Calculated properties

crystal	space group	method	result
LiAlTiO4	Imma, #74	r2SCAN+U+rVV10	cell volume V (28 atoms) 271.9 Å³; volume per atom 9.710 Å³
Zr2O3Te	Pmm2, #25	SevenNet-0+D3(BJ) (machine-learned potential)	cell volume V (12 atoms) 235.1 Å³; volume per atom 19.59 Å³